DFT results

Within r2SCAN meta-GGA, Mo3 Nb3 Os2 (No. 155) is found to have a net magnetic moment per formula unit of 0.00 μB.
Ba1 Li1 Sb1 (No. 194) was studied in HSE06 hybrid DFT, where its net magnetic moment per formula unit equals 0.00 μB.
Within r2SCAN meta-GGA, Co1 Mn1 Rh1 Sn1 (No. 47) (remark: doubtful: it relaxed to a cell whose proportions differ from the given one's by over 8%; another spin order may be lower) is found to have a net magnetic moment per formula unit of 5.29 μB.
Within r2SCAN+rVV10, Cs1 I4 Mo1 (No. 12) is found to have a net magnetic moment per formula unit of 3.0 μB.
Within r2SCAN+U, Ca3 Mn2 O7 (No. 63) is found to have a net magnetic moment per formula unit of 0.00 μB.
Within DFT-LDA, Cr1 Mn3 Nb2 Ni6 (No. 12) (remark: doubtful; another spin order may be lower) is found to have a net magnetic moment per formula unit of 4.25 μB.
Within r2SCAN meta-GGA, Cs2 Nb1 Pb2 Sn3 (No. 63) is found to have a net magnetic moment per formula unit of 0.00 μB.
Gd1 In2 (No. 191) was studied in DFT (PBEsol) (remark: another spin order may be lower), where its net magnetic moment per formula unit equals 7.14 μB.
Within HSE06+D3, Ag3 Rb1 Te2 (No. 12) is found to have a net magnetic moment per formula unit of 0.00 μB.
Within PBEsol+SOC, Fe3 Ni1 (No. 166) is found to have a net magnetic moment per formula unit of 8.43 μB.
Within r2SCAN meta-GGA, Co2 Mg1 (No. 227) is found to have a net magnetic moment per formula unit of 3.19 μB.
Within r2SCAN+U, Au3 F6 Fe1 (No. 162) is found to have a net magnetic moment per formula unit of 0.00 μB.